Calculated properties

Task: estimate the r²SCAN with spin–orbit coupling result for n-type carriers in orthorhombic ordered Ba0.5Ca0.5O (space group Pnma, #62).
Answer: highest power factor over relaxation time (300 K) 4.0 ×10¹⁰ W/(m K² s), highest power factor over relaxation time (600 K) 12 ×10¹⁰ W/(m K² s) and highest power factor over relaxation time (900 K) 25 ×10¹⁰ W/(m K² s)

Q: What does HSE06 with spin–orbit coupling give for valence-band holes in monoclinic SrV2O2F8 (space group C2/m, #12) (remark: The holes are so heavy that they may hop rather than move in bands, which the calculation assumes)?
A: The highest power factor over relaxation time (300 K) is 23 ×10¹⁰ W/(m K² s), the highest power factor over relaxation time (600 K) is 26 ×10¹⁰ W/(m K² s) and the highest power factor over relaxation time (900 K) is 24 ×10¹⁰ W/(m K² s).

Task: estimate the HSE06 with spin–orbit coupling result for n-type carriers in monoclinic Ga2Te3 (space group Cc, #9).
Answer: highest power factor over relaxation time (300 K) 14 ×10¹⁰ W/(m K² s), highest power factor over relaxation time (600 K) 44 ×10¹⁰ W/(m K² s) and highest power factor over relaxation time (900 K) 75 ×10¹⁰ W/(m K² s)

Task: estimate the r²SCAN with spin–orbit coupling result for n-type carriers in pyrite-type PtSb2 (remark: The undoped crystal's own electrons and holes change the coefficient by 10 μV/K or more up to 10¹⁹ per cm³ at 300 K, up to 10²⁰ at 600 K and up to 10²⁰ at 900 K, and the second set's often at heavier doping and lower temperature too. Those values, of which some even have their sign reversed, hang on the gap, and on giving electrons and holes the same relaxation time. HSE06 gives these bands a gap of 0.11 eV).
Answer: highest power factor over relaxation time (300 K) 13 ×10¹⁰ W/(m K² s), highest power factor over relaxation time (600 K) 41 ×10¹⁰ W/(m K² s) and highest power factor over relaxation time (900 K) 75 ×10¹⁰ W/(m K² s)

Task: estimate the HSE06 with spin–orbit coupling result for holes in TaS3 (space group P21/m).
Answer: highest power factor over relaxation time (300 K) 17 ×10¹⁰ W/(m K² s), highest power factor over relaxation time (600 K) 31 ×10¹⁰ W/(m K² s) and highest power factor over relaxation time (900 K) 35 ×10¹⁰ W/(m K² s)

Task: estimate the r²SCAN with spin–orbit coupling result for valence-band holes in orthorhombic Mg3(BO3)2 (space group Pnnm, #58).
Answer: highest power factor over relaxation time (300 K) 19 ×10¹⁰ W/(m K² s), highest power factor over relaxation time (600 K) 34 ×10¹⁰ W/(m K² s) and highest power factor over relaxation time (900 K) 39 ×10¹⁰ W/(m K² s)

Task: estimate the r²SCAN with spin–orbit coupling result for valence-band holes in rhombohedral ordered Sr0.5Ca0.5O (space group R-3m, #166).
Answer: highest power factor over relaxation time (300 K) 25 ×10¹⁰ W/(m K² s), highest power factor over relaxation time (600 K) 76 ×10¹⁰ W/(m K² s) and highest power factor over relaxation time (900 K) 110 ×10¹⁰ W/(m K² s)

Task: estimate the HSE06 with spin–orbit coupling result for valence-band holes in hexagonal CaCdGe (space group P-62m, #189).
Answer: highest power factor over relaxation time (300 K) 2.6 ×10¹⁰ W/(m K² s), highest power factor over relaxation time (600 K) 9.0 ×10¹⁰ W/(m K² s) and highest power factor over relaxation time (900 K) 19 ×10¹⁰ W/(m K² s)